{"compound": "4-coordinated vacancy neighboring one dopant atom in La-doped polar HfO2 for Δμ(O) = −2 eV", "method": "HSE06 hybrid DFT", "trap depth of the first electron [eV]": 2.15, "E_opt of the first trapped electron [eV]": 3.46, "effective correlation energy U_eff [eV]": 0.356}